Ba2Ir2Sn2B (space group C2/m, no. 12) was studied in r²SCAN, where its imaginary part of the interband dielectric function at 3 eV equals 8.7 and its imaginary part of the interband dielectric function at 5 eV equals 6.2.
FeCo7 (space group P4/mmm, no. 123) was studied in r²SCAN, where its imaginary part of the interband dielectric function at 3 eV equals 17 and its imaginary part of the interband dielectric function at 5 eV equals 4.3.
MgW4Ir5 (space group P4/mmm, no. 123) was studied in r²SCAN, where its imaginary part of the interband dielectric function at 3 eV equals 24 and its imaginary part of the interband dielectric function at 5 eV equals 14.
Within r²SCAN, Ag8ZnAl2 (space group C2/m) is found to have an imaginary part of the interband dielectric function at 3 eV of 7.8 and an imaginary part of the interband dielectric function at 5 eV of 3.6.
Within r²SCAN, Cu5ZnIn2 (space group P4/mmm, no. 123) is found to have an imaginary part of the interband dielectric function at 0.5 eV of 20, an imaginary part of the interband dielectric function at 0.75 eV of 3.9, an imaginary part of the interband dielectric function at 1 eV of 1.6, an imaginary part of the interband dielectric function at 1.25 eV of 0.98, an imaginary part of the interband dielectric function at 1.5 eV of 1.1 and an imaginary part of the interband dielectric function at 2 eV of 13.
Within r²SCAN, RbAcPd6O8 (space group Pm-3, no. 200) is found to have an imaginary part of the interband dielectric function at 0.5 eV of 16, an imaginary part of the interband dielectric function at 0.75 eV of 9.7, an imaginary part of the interband dielectric function at 1 eV of 17, an imaginary part of the interband dielectric function at 1.25 eV of 16, an imaginary part of the interband dielectric function at 1.5 eV of 15 and an imaginary part of the interband dielectric function at 2 eV of 7.3.
Within r²SCAN, LaSc2In2 (space group P4/mbm, no. 127) is found to have an imaginary part of the interband dielectric function at 3 eV of 12 and an imaginary part of the interband dielectric function at 5 eV of 10.
Within r²SCAN, CuAu3Ge (space group P21/m, no. 11) is found to have an imaginary part of the interband dielectric function at 3 eV of 13 and an imaginary part of the interband dielectric function at 5 eV of 5.8.
Within r2SCAN+rVV10, Ca2Bi4Sb (space group I4/mmm, no. 139) is found to have an imaginary part of the interband dielectric function at 0.5 eV of 106, an imaginary part of the interband dielectric function at 0.75 eV of 58, an imaginary part of the interband dielectric function at 1 eV of 36, an imaginary part of the interband dielectric function at 1.25 eV of 28, an imaginary part of the interband dielectric function at 1.5 eV of 17 and an imaginary part of the interband dielectric function at 2 eV of 7.9.
Within r²SCAN, Ca4YPt5 (space group P4/mmm, no. 123) is found to have an imaginary part of the interband dielectric function at 0.5 eV of 22, an imaginary part of the interband dielectric function at 0.75 eV of 37, an imaginary part of the interband dielectric function at 1 eV of 52, an imaginary part of the interband dielectric function at 1.25 eV of 43, an imaginary part of the interband dielectric function at 1.5 eV of 35 and an imaginary part of the interband dielectric function at 2 eV of 12.
PtZnSi (space group Pnma, no. 62) was studied in r²SCAN, where its imaginary part of the interband dielectric function at 3 eV equals 12 and its imaginary part of the interband dielectric function at 5 eV equals 9.4.
Within r2SCAN+rVV10, La2Ni2I (space group P-6m2, no. 187) is found to have an imaginary part of the interband dielectric function at 0.5 eV of 27, an imaginary part of the interband dielectric function at 0.75 eV of 12, an imaginary part of the interband dielectric function at 1 eV of 23, an imaginary part of the interband dielectric function at 1.25 eV of 31, an imaginary part of the interband dielectric function at 1.5 eV of 15 and an imaginary part of the interband dielectric function at 2 eV of 11.
SrZrNi2As2 (space group P63/mmc) was studied in r²SCAN, where its imaginary part of the interband dielectric function at 3 eV equals 8.7 and its imaginary part of the interband dielectric function at 5 eV equals 7.8.
rock-salt gadolinium monobismuthide was studied in r2SCAN+rVV10, where its imaginary part of the interband dielectric function at 3 eV equals 12 and its imaginary part of the interband dielectric function at 5 eV equals 10.
Within r²SCAN, La2Th (space group I4/mmm, no. 139) is found to have an imaginary part of the interband dielectric function at 3 eV of 10 and an imaginary part of the interband dielectric function at 5 eV of 3.7.
YPd14Sb (space group P4/mmm, no. 123) was studied in r²SCAN, where its imaginary part of the interband dielectric function at 3 eV equals 11 and its imaginary part of the interband dielectric function at 5 eV equals 6.1.
FeOs2Be3 (space group P63/mmc, no. 194) was studied in r²SCAN, where its imaginary part of the interband dielectric function at 0.5 eV equals 132, its imaginary part of the interband dielectric function at 0.75 eV equals 94, its imaginary part of the interband dielectric function at 1 eV equals 61, its imaginary part of the interband dielectric function at 1.25 eV equals 49, its imaginary part of the interband dielectric function at 1.5 eV equals 37 and its imaginary part of the interband dielectric function at 2 eV equals 24.
MnRh3 (space group Pm-3m) was studied in r²SCAN, where its imaginary part of the interband dielectric function at 0.5 eV equals 160, its imaginary part of the interband dielectric function at 0.75 eV equals 97, its imaginary part of the interband dielectric function at 1 eV equals 76, its imaginary part of the interband dielectric function at 1.25 eV equals 58, its imaginary part of the interband dielectric function at 1.5 eV equals 44 and its imaginary part of the interband dielectric function at 2 eV equals 28.
Within r²SCAN, TaNbNiRh (space group P4mm) is found to have an imaginary part of the interband dielectric function at 3 eV of 20 and an imaginary part of the interband dielectric function at 5 eV of 13.
TiMoAs2 (space group P-3m1, no. 164) was studied in r²SCAN, where its imaginary part of the interband dielectric function at 0.5 eV equals 56, its imaginary part of the interband dielectric function at 0.75 eV equals 41, its imaginary part of the interband dielectric function at 1 eV equals 39, its imaginary part of the interband dielectric function at 1.25 eV equals 35, its imaginary part of the interband dielectric function at 1.5 eV equals 35 and its imaginary part of the interband dielectric function at 2 eV equals 20.
Within r²SCAN, Co4Ni3 (space group Immm, no. 71) is found to have an imaginary part of the interband dielectric function at 0.5 eV of 66, an imaginary part of the interband dielectric function at 0.75 eV of 44, an imaginary part of the interband dielectric function at 1 eV of 37, an imaginary part of the interband dielectric function at 1.25 eV of 28, an imaginary part of the interband dielectric function at 1.5 eV of 24 and an imaginary part of the interband dielectric function at 2 eV of 21.
Hf2MoIr (space group P4/mmm) was studied in r²SCAN, where its imaginary part of the interband dielectric function at 0.5 eV equals 84, its imaginary part of the interband dielectric function at 0.75 eV equals 49, its imaginary part of the interband dielectric function at 1 eV equals 27, its imaginary part of the interband dielectric function at 1.25 eV equals 24, its imaginary part of the interband dielectric function at 1.5 eV equals 21 and its imaginary part of the interband dielectric function at 2 eV equals 19.
TaNb6Ir (space group Pm-3, no. 200) was studied in r²SCAN, where its imaginary part of the interband dielectric function at 0.5 eV equals 146, its imaginary part of the interband dielectric function at 0.75 eV equals 89, its imaginary part of the interband dielectric function at 1 eV equals 60, its imaginary part of the interband dielectric function at 1.25 eV equals 49, its imaginary part of the interband dielectric function at 1.5 eV equals 36 and its imaginary part of the interband dielectric function at 2 eV equals 36.
Within r²SCAN, Pd5TlP (space group P4/mmm, no. 123) is found to have an imaginary part of the interband dielectric function at 3 eV of 10 and an imaginary part of the interband dielectric function at 5 eV of 5.8.
Sc2Ru3Si5 (space group Ibam, no. 72) was studied in r²SCAN, where its imaginary part of the interband dielectric function at 0.5 eV equals 29, its imaginary part of the interband dielectric function at 0.75 eV equals 28, its imaginary part of the interband dielectric function at 1 eV equals 24, its imaginary part of the interband dielectric function at 1.25 eV equals 15, its imaginary part of the interband dielectric function at 1.5 eV equals 16 and its imaginary part of the interband dielectric function at 2 eV equals 16.
TiRhPtAu (space group I-4m2) was studied in r²SCAN, where its imaginary part of the interband dielectric function at 3 eV equals 31 and its imaginary part of the interband dielectric function at 5 eV equals 7.1.
Within r²SCAN, Ta6RhIr5 (space group Immm, no. 71) is found to have an imaginary part of the interband dielectric function at 0.5 eV of 39, an imaginary part of the interband dielectric function at 0.75 eV of 18, an imaginary part of the interband dielectric function at 1 eV of 9.9, an imaginary part of the interband dielectric function at 1.25 eV of 6.3, an imaginary part of the interband dielectric function at 1.5 eV of 6.7 and an imaginary part of the interband dielectric function at 2 eV of 15.
Within r²SCAN, Y6Ir5Pd (space group Immm, no. 71) is found to have an imaginary part of the interband dielectric function at 3 eV of 8.3 and an imaginary part of the interband dielectric function at 5 eV of 13.
Within r²SCAN, Zr3Rh4Ge2Si2 (space group Immm) is found to have an imaginary part of the interband dielectric function at 3 eV of 16 and an imaginary part of the interband dielectric function at 5 eV of 9.5.
LaPdGaN (space group P4/nmm, no. 129) was studied in r²SCAN, where its imaginary part of the interband dielectric function at 0.5 eV equals 16, its imaginary part of the interband dielectric function at 0.75 eV equals 10, its imaginary part of the interband dielectric function at 1 eV equals 8.7, its imaginary part of the interband dielectric function at 1.25 eV equals 9.7, its imaginary part of the interband dielectric function at 1.5 eV equals 8.4 and its imaginary part of the interband dielectric function at 2 eV equals 4.9.
Within r²SCAN, ScFe4In (space group F-43m, no. 216) is found to have an imaginary part of the interband dielectric function at 3 eV of 14 and an imaginary part of the interband dielectric function at 5 eV of 6.4.
ordered Sc3Ga0.5Al0.5 (space group P4/mmm, no. 123) was studied in r²SCAN, where its imaginary part of the interband dielectric function at 0.5 eV equals 49, its imaginary part of the interband dielectric function at 0.75 eV equals 36, its imaginary part of the interband dielectric function at 1 eV equals 29, its imaginary part of the interband dielectric function at 1.25 eV equals 35, its imaginary part of the interband dielectric function at 1.5 eV equals 32 and its imaginary part of the interband dielectric function at 2 eV equals 17.